First-principles data

[DFT-r2SCAN] Zr4Cu amorphous alloy (remark: a learned potential made the glass): harmonic specific heat at 100 K = 0.213 J g⁻¹ K⁻¹, harmonic specific heat at 150 K = 0.251 J g⁻¹ K⁻¹, harmonic specific heat at 200 K = 0.267 J g⁻¹ K⁻¹, harmonic specific heat at 250 K = 0.275 J g⁻¹ K⁻¹, harmonic specific heat at room temperature = 0.280 J g⁻¹ K⁻¹, harmonic specific heat at 400 K = 0.285 J g⁻¹ K⁻¹
[DFT-HSE06] Ce3Pt3Bi4 (I-43d): calculated band-gap energy = 0.00 eV; vs experiment: band gap 0.01 eV (Y3Au3Sb4 type, small hybridization gap)
[DFT-r2SCAN] Sc6Ge2BiTe3 (C2/m): volume-specific absorption cross-section σ_abs/V of a small sphere in H₂O (400–700 nm) = 14 μm²/μm³, volume-specific absorption cross-section σ_abs/V of a small sphere in H₂O (700–1350 nm) = 4.0 μm²/μm³
[r2SCAN+rVV10 shifted to the HSE06 gap] Rb3GeS3 (C2/m): static refractive index n(0) = 1.97, high-frequency dielectric constant = 3.88, n at 589 nm = 2.05, birefringence Δn at long wavelengths = 0.023, 589 nm birefringence = 0.006, reciprocal dispersive power = 15
[DFT-r2SCAN] Li6HgSn (R-3m): calculated band-gap energy = 0.00 eV
[r2SCAN+rVV10 with HSE06 band edges] TlCuThSe3 (Cmcm), substitutional samarium on the thorium site (remark: 4f levels left out): acceptor level (0/1−) above E_v = 0.03 eV, acceptor level (0/1−) below E_c = 2.23 eV
[r2SCAN+U+rVV10] Rb3VBr6 (P2_1/c): calculated band-gap energy = 1.55 eV
[DFT-HSE06] C9H6CrO3 (P21/m), O vacancy, site 4f at 0.43 0.06 0.28: acceptor level (0/1−) above E_v = 4.02 eV, acceptor level (0/1−) below E_c = 0.15 eV
[DFT-r2SCAN] Ca5Al2Ge2N8 (Pbcn): calculated min. direct gap = 2.94 eV
[DFT-r2SCAN] FeOsTe4 (P2/m): principal component of the electric field gradient at the iron site = 1.82 ×10²¹ V/m², η_Q(Fe) = 0.58
[r2SCAN+rVV10] B4PAs2Sb(11-20) slab (R3m), thickness t = 5.1 Å: calculated band-gap energy = 0.00 eV
[r2SCAN+U] CaCrF5(001) slab (C2/c), outermost layer a half layer of CaF, subsurface F: sphere-integrated magnetic moment of the topmost chromium atoms = 2.30 Bohr magnetons
[DFT-r2SCAN] GaTi3N2 (P63/mmc): G-modulus = 127 GPa, Young's modulus (Y) = 314 GPa, negative ratio of transverse to axial strain = 0.23, ρ = 5.68 g/cc, incompressibility K = 195 GPa, elastic anisotropy index Aᵁ = 0.08
[vdW-DF3-opt2] tetragonal lanthanum niobate, substitutional rhodium on the niobium site, 1/8 substitution (remark: doubtful: it includes the strain energy of another functional's geometry): substitution energy = 9.47 eV
[DFT-r2SCAN] La3BiO3 (C2/m): √⟨u_a²⟩ of La at 298 K = 0.087 Å, rms vibrational amplitude of La in the b direction at 298 K = 0.078 Å, rms displacement of La along c at 298 K = 0.087 Å, √⟨u_a²⟩ of Bi at 298 K = 0.095 Å, rms vibrational amplitude of Bi in the b direction at 298 K = 0.087 Å, rms displacement of Bi along c at 298 K = 0.095 Å
[DFT-r2SCAN] Y2TiPt3Si4 (P-4m2): calculated band gap with SOC = 0.00 eV
[PET-OMat-S (machine-learned potential)] AgGa7 (Fm-3m): polycrystalline P-wave velocity = 3.094 km/s, transverse sound velocity v_t of the polycrystalline aggregate = 0.938 km/s, Debye temperature Θ_D from the average sound velocity = 119.7 K
[r2SCAN+rVV10] Mg2Cd2Te3Se (C2), at 300 K: lattice thermal conductivity along the a axis within a single 100 nm grain = 1.9 W/mK, b-axis κ_ph within one 100 nm crystallite = 1.9 W/mK, single-grain lattice thermal conductivity κ_l (c axis, 100 nm grain) = 2.0 W/mK
[r2SCAN-L] CoPtSi4 (P4/mmm): volume per atom = 14.3 A^3/atom
[DFT-r2SCAN] Eu2O2(SO4) (C2/c): local magnetic moment on Eu = 5.98 Bohr magnetons
[DFT-r2SCAN] NaTbF4 (I4_1/amd): DOS effective mass m_d* of the conduction band = 0.55 m_0, N_c at room temperature = 1e+19 cm⁻³, energy offset of the second conduction band from the first = 0.38 eV, hole mass = 3.1 m_0, hole DOS mass m_dh = 3.1 m_0, effective DOS N_v (T = 300 K) = 1.4e+20 cm⁻³
[DFT-r2SCAN] Pd7Au5 (C2/m): density of states at the Fermi level with spin-orbit coupling = 0.98 per eV per atom
[DFT-PBEsol] BaLiBi (P6_3/mmc): electron effective mass = 0.30 m_0
[PET-MAD-S 1.6 (machine-learned potential)] LaMgAg (I4/mmm) (remark: doubtful: it relaxed to a cell whose proportions differ from the given one's by over 8%): lowest ω_opt(Γ) (< 0 if imaginary) = 63.98 cm⁻¹